Computed values

VCoAs (F-43m) was studied in DFT-r2SCAN, where its total spin moment equals 1.00 μB per formula unit.
Within DFT-r2SCAN, CsRbWO4 (P-3m1) is found to have a total spin moment of 0.00 μB per formula unit.
B12 Co2 V5 (No. 71) was studied in DFT-r2SCAN, where its total spin moment equals 0.00 μB per formula unit.
Within DFT-r2SCAN, Al6 Mo1 Ti1 (No. 123) is found to have a total spin moment of 0.00 μB per formula unit.
Within r2SCAN+U, Ni3SiO5 (R-3m) (remark: the magnetic order is undecided) is found to have a total spin moment of 1.50 μB per formula unit.
Within DFT-r2SCAN, Al4 Be16 Fe1 Rh3 (No. 215) is found to have a total spin moment of 0.00 μB per formula unit.
Within DFT (LDA), Cu1 Mn2 S1 Se2 (No. 156) (remark: another spin order may be lower) is found to have a total spin moment of 7.9 μB per formula unit.
Within DFT-r2SCAN, Ca2AlTiO6 (C2/m) is found to have a total spin moment of 1.0 μB per formula unit.
AgZn2InS4 (Pmn21) was studied in DFT-r2SCAN, where its total spin moment equals 0.00 μB per formula unit.
Within DFT-r2SCAN, Fe2 Mn1 S6 Sn1 (No. 164) is found to have a total spin moment of 0.00 μB per formula unit.
La3V3Tl2C2 (P-4m2) was studied in DFT-r2SCAN (remark: another spin order may be lower), where its total spin moment equals 6.17 μB per formula unit.
NbP2O7 (P-1) was studied in DFT-r2SCAN (remark: the magnetic order is undecided), where its total spin moment equals 1.0 μB per formula unit.